Compound & Symmetry & Case & Theory & Remark & Formation energy [eV] \\
\hline
NbVO$_{5}$ & Pnma, orthorhombic & neutral Nb-site vacancy, at the Nb-rich extreme & r2SCAN meta-GGA & - & 14.7 \\
In3Ga2Al3As8 & P222 & neutral In vacancy (site 2 of 3), 32-atom cell, from the pure elements & HSE06 hybrid DFT & doubtful: it includes the strain energy of another functional's geometry & 4.3 \\
BaIr$_{2}$O$_{6}$ & P-31m, trigonal & neutral Ba-site vacancy, at the Ba-rich extreme & r2SCAN meta-GGA & - & 8.3 \\
brannerite-type zinc metavanadate & - & neutral vanadium-site vacancy, at the V-rich extreme & r2SCAN meta-GGA & - & 11.6 \\
Mg$_{14}$AlSn & P312, trigonal & neutral Mg-site vacancy (next to 2 Al and 10 Mg), 48-site supercell, all Δμ = 0 relative to the elemental phases & PET-OMat-S (machine-learned potential) & - & 0.7 \\
TiNi12 & I4/mmm & neutral Ni vacancy (10-fold site), 26-atom cell, Ti-rich & MACE-MPA-0 (machine-learned potential) & - & 1.0 \\
MoSi2-type Zr$_{2}$Pd & - & neutral Pd-site vacancy, at the Pd-rich extreme & r2SCAN meta-GGA & - & 2.2 \\
BaCaZn2Ga2 & P-3m1 & neutral Ba vacancy, 24-atom cell, from the pure elements & r2SCAN-L & doubtful: it includes the strain energy of another functional's geometry & 2.8 \\
Mg$_{3}$RuZn$_{8}$ & P3m1, trigonal & neutral Mg-site vacancy (next to 4 Mg and 12 Zn), 36-site supercell, all Δμ = 0 relative to the elemental phases & vdW-DF-cx & doubtful: it includes the strain energy of another functional's geometry & 2.1 \\
ThP2S6 & P42/m & neutral O interstitial, 36-atom cell, from the pure elements & MACE-MPA-0 (machine-learned potential) & doubtful & -2.5 \\
CaFeNiSi$_{2}$ & I-4m2, tetragonal & neutral Si on the Fe site, 45-site supercell, all Δμ = 0 relative to the elemental phases & r2SCAN+rVV10 & - & 0.2 \\
NbSbF10 & P-1 & neutral Nb vacancy, Nb-rich & r2SCAN+rVV10 & - & 20.9 \\
černýite (copper cadmium tin sulfide) & - & neutral Cu-site vacancy, at the Cu-rich extreme & r2SCAN meta-GGA & - & 0.7 \\
Ag$_{3}$Al$_{5}$ & P2/m, monoclinic & neutral native Al interstitial, supercell of 32 atoms, under silver-rich conditions & DFT (PBEsol) & doubtful & 2.6 \\
silver thioarsenate (Ag$_{3}$AsS$_{4}$) & I-42m, tetragonal & neutral Ag-site vacancy, silver-rich environment, lattice site 4d at (x, y, z) = (0, 0.5, 0.25) & r2SCAN meta-GGA & - & 0.8 \\
Sc$_{4}$PAsBi$_{2}$ & P2/m, monoclinic & neutral Sc-site vacancy (next to 1 As, 3 Bi and 2 P), 32-site supercell, all Δμ = 0 relative to the elemental phases & r2SCAN meta-GGA & - & 3.6 \\
Ca2Sc2Sb2P & I4/mmm & neutral Sc vacancy, 35-atom cell, from the pure elements & HSE06 hybrid DFT & doubtful: it includes the strain energy of another functional's geometry & 0.5 \\
Sc$_{2}$Co$_{6}$B & Fm-3m, cubic & neutral Co on the Sc site, 36-site supercell, all Δμ = 0 relative to the elemental phases & r2SCAN meta-GGA & doubtful: the cells may be in different spin or electronic states, so their differences needn't come from the stated change & -1.2 \\
Y$_{4}$Si$_{3}$ & I-43d, cubic & neutral Y-site vacancy, supercell of 28 atoms, under silicon-rich conditions & vdW-DF & doubtful: it includes the strain energy of another functional's geometry & 2.1 \\
MnPd$_{12}$Ag$_{3}$ & P4/mmm, tetragonal & neutral Mn-site vacancy, at the Mn-rich extreme & r2SCAN meta-GGA & - & 2.8 \\
Zr2Mo2C3 & R3m & neutral Zr vacancy (6-fold site), 28-atom cell, from the pure elements & PET-MAD-S 1.6 (machine-learned potential) & - & 4.9 \\
Y$_{2}$CoMnO$_{6}$ & P2$_{1}$/c, monoclinic & neutral O-site vacancy, 4e site (0.15, 0.19, 0.45), under O-rich conditions & r2SCAN+U & - & 4.4 \\
ordered Rb$_{0.5}$Na$_{2.5}$As & Immm, orthorhombic & neutral As-site vacancy, 32-site supercell, all Δμ = 0 relative to the elemental phases & DFT (PBEsol) & - & 1.9 \\
In$_{5}$GaP$_{6}$ & C222, orthorhombic & neutral native P interstitial, 24-site supercell, all Δμ = 0 relative to the elemental phases & MACE-MPA-0+D3(BJ) (machine-learned potential) & - & 2.5 \\